Crystal, Space group, Functional, Result
hexagonal BaSr2Cl6, "P-6, no. 174", PBE+D4, cell volume 242.1 Å³; number of atoms in the cell 9
trigonal NbMo2, "P-3m1, no. 164", PET-MAD-S 1.6 (machine-learned potential), unit cell volume 51.00 Å³; number of formula units Z 1
triclinic Mn2(SO4)3, "P-1, no. 2", r2SCAN, volume of the unit cell (34 atoms) 433.8 Å³
BaPbZr2O6, Pmm2, r2SCAN+rVV10, cell volume 146.5 Å³; number of formula units Z 1
rhombohedral Cs2AgAlF6, "R-3m, no. 166", r2SCAN, volume of the conventional unit cell (hexagonal axes) 1042 Å³; number of atoms in the cell 60
Hf3Al2, P42/mnm, PET-MAD-S 1.6 (machine-learned potential), unit cell volume (Z = 4) 389.9 Å³
orthorhombic Dy2S3, "Pnma, no. 62", r2SCAN+D3, cell volume 422.0 Å³; number of formula units Z 4; volume per atom 21.10 Å³
trigonal ordered Sc0.25In0.25Al0.5N, "P3m1, no. 156", rSCAN, conventional cell volume (8 atoms) 101.1 Å³
tetragonal BaNd2MnO5, "I4/mcm, no. 140", r2SCAN+U, unit cell volume (36 atoms) 544.0 Å³
monoclinic In7GaAs8, "Pm, no. 6", MACE-MPA-0 (machine-learned potential), unit cell volume 464.1 Å³; number of formula units Z 1
BaSmCo2O5, P4/mmm, r2SCAN+U, conventional cell volume (9 atoms) 116.2 Å³
scheelite-type KIO4, -, r2SCAN, conventional cell volume 411.4 Å³; number of atoms in the cell 24; volume per atom 17.14 Å³